DFT results

Within PBEsol+DMFT at 600 K with a fixed double counting, paramagnetic, YFe₄Pd₂ in P4₂/mnm (double counting: fixed, kelvin: 600) is found to have a paramagnet's gap by DMFT of 0.0 eV, a paramagnet's largest lasting local moment along one axis by DMFT of 2.4 μB and a largest instantaneous local moment along one axis by DMFT of 2.68 μB.